Simulation summary

compound; symmetry; case; theory; remark; result
tetragonal intermetallic SrIn; I4/mmm; -; r2SCAN; -; bulk modulus K 31 GPa
tetragonal cobalt silicide Co₂Si₃; P4̄c2; -; r2SCAN; -; "mean Co Bader volume 11.9 Å3; mean Si Bader volume 11.9 Å3"
orthorhombic francium gold plutonium selenide FrAuPuSe₃; Cmcm; -; r2SCAN+rVV10; -; magnitude of the Pu spin magnetic moment with spin-orbit coupling 4.09 μB
monoclinic yttrium tin bismuth selenide Y₄SnBiSe₂; P2/m; -; r2SCAN+rVV10; -; "interband contribution to ε_2 at 3 eV 9.4; interband contribution to ε_2 at 5 eV 8.6"
Au5InS4; P-1; on the lattice of Au5BiS4; r2SCAN; doubtful: the gap is so narrow that the bands may be crossed or inverted; computed bandgap energy 0.10 eV
orthorhombic calcium iridium germanide CaIrGe₂; Cmcm; -; r2SCAN; -; bulk modulus K 76 GPa
calcite-type AlBO3; R-3c; -; HSE06; -; computed bandgap energy 7.95 eV
C6H8MnN8O4; Pnnm; -; r2SCAN+rVV10 shifted to the HSE06 gap; -; "direct absorption edge (α = 1 μm⁻¹) 3.50 eV; computed energy difference ΔE (absorption onset minus band gap) 0.00 eV; direct absorption edge (α = 10 μm⁻¹) 5.30 eV; direct absorption coefficient at 589 nm 0.00 per μm; photovoltaic efficiency limit of a 0.5 μm film from direct optical transitions 0.4 %"
trigonal B₂Al₂NP₃; P3m1; -; LAK; -; cell volume per atom 13.7 A^3/atom
orthorhombic intermetallic BaSr₂Ga₄; Immm; -; r2SCAN; -; "PDOS(E_F) of barium 5d orbitals per eV per atom of Ba 0.67; PDOS(E_F) of strontium 4d orbitals per eV per atom of Sr 0.57; PDOS(E_F) of gallium 4s orbitals per eV per atom of Ga 0.008; PDOS(E_F) of gallium 4p orbitals per eV per atom of Ga 0.78"
cubic calcium lead fluoride Ca₃PbF₈; Pm3̄m; -; HSE06; -; computed bandgap energy 6.47 eV
rhombohedral YZnPO; R3̄m; -; r2SCAN; -; "stiffness coefficient c11 203 GPa; stiffness coefficient c12 75.8 GPa; stiffness coefficient c13 56.3 GPa; stiffness coefficient c33 194 GPa; stiffness coefficient c44 55.4 GPa; stiffness coefficient c14 -5.4 GPa"
orthorhombic yttrium nickel germanide Y₃Ni₄Ge₄; Immm; -; r2SCAN; -; "real part of the relative permittivity at 633 nm -2.7; imaginary part of the dielectric function at 633 nm 13"
monoclinic intermetallic CaMgSn; P2₁/m; -; r2SCAN; -; "computed smallest valence-to-conduction band separation at the same k-point 0.19 eV; computed band gap in the presence of spin-orbit coupling 0.07 eV"
tetragonal La₂Sc₂Ge₂O; I4/mmm; -; r2SCAN; -; magnetic moment 0.24 μB per atom
hexagonal La₄VOSe₆; P6₃mc; -; r2SCAN; -; splitting between the top valence band and the next same-spin band 0.00 eV
Ti₂ZnN MAX phase; -; -; isotropic Eliashberg theory in r2SCAN; -; superconducting transition temperature from isotropic Eliashberg theory 0.8 K
trigonal magnesium lead selenide MgPb₂Se₃; P3̄m1; -; LDA; doubtful: the gap is so narrow that the bands may be inverted; CBM effective mass 0.22 mₑ
rhombohedral lead titanium sulfide PbTi₄S₈; R3̄m; -; r2SCAN; -; cell volume per atom 22.3 A^3/atom
rhombohedral barium lanthanum indium sulfide Ba₃LaInS₆; R3̄c; -; r2SCAN+rVV10; -; "Ba-projected mean phonon frequency 87 cm⁻¹; La-projected mean phonon frequency 115 cm⁻¹; In-projected mean phonon frequency 122 cm⁻¹; S-projected mean phonon frequency 203 cm⁻¹"
Sr2CaGaO; P4/mmm; -; r2SCAN+rVV10; -; bulk modulus K 48 GPa
monoclinic sodium digermanate; C2/m; -; PBEsol; doubtful; reciprocal of the direction-averaged inverse hole effective mass 2.684 mₑ
tetragonal intermetallic HfMn₂Ga₄; I4/mmm; -; r2SCAN; -; "shortest Ga–Ga distance 2.52 Å; shortest Mn–Mn distance 2.60 Å; shortest Hf–Ga bond length 2.76 Å"
MgV4O10; P-1; -; r2SCAN+U; -; "stiffness coefficient c45 -0.5 GPa; stiffness coefficient c46 -4.9 GPa; stiffness coefficient c56 6.5 GPa"